HSE06 + spin-orbit coupling gives BaPd2P4 (space group I4/mmm) an a-axis electrical conductivity per relaxation time σ/τ of the undoped material at 300 K of 160 ×10¹⁸ per Ω m s, an a-axis electrical conductivity per relaxation time σ/τ of the undoped material at 600 K of 160 ×10¹⁸ per Ω m s, an a-axis electrical conductivity per relaxation time σ/τ of the undoped material at 900 K of 170 ×10¹⁸ per Ω m s, a c-axis electrical conductivity per relaxation time σ/τ of the undoped material at 300 K of 100 ×10¹⁸ per Ω m s, a c-axis electrical conductivity per relaxation time σ/τ of the undoped material at 600 K of 110 ×10¹⁸ per Ω m s and a c-axis electrical conductivity per relaxation time σ/τ of the undoped material at 900 K of 110 ×10¹⁸ per Ω m s. r2SCAN gives Ba<sub>2</sub>KO<sub>6</sub>W (space group P2<sub>1</sub>/c) a theoretical energy gap including spin-orbit interaction of 0.00 eV.